Simulation summary

LaIr<sub>3</sub>Si<sub>7</sub> in R-3c, no. 167, (0001) facet, top layer a half layer of La, then 3 Si, from the bulk band edges by HSE06 -> E<sub>vac</sub> − E<sub>VBM</sub> 4.01 eV
ZnS in P3m1, no. 156, (11-20) facet, top layer ZnS, then ZnS, from the bulk band edges by r2SCAN -> E<sub>vac</sub> − E<sub>VBM</sub> 6.32 eV [measured: ZnS (phase not stated): surface ionisation energy 7.5 eV (photothreshold)]
Al<sub>2</sub>SbP in I-42d, no. 122, (110) facet, top layer Al, then SbP, from the bulk band edges by r²SCAN+rVV10 -> E<sub>vac</sub> − E<sub>VBM</sub> 5.41 eV
Ca<sub>2</sub>Sb<sub>2</sub>O<sub>2</sub>Se<sub>3</sub> in C2/m, no. 12, (001) facet, top layer a half layer of Se, then Sb, from the bulk band edges by HSE06 -> E<sub>vac</sub> − E<sub>VBM</sub> 4.70 eV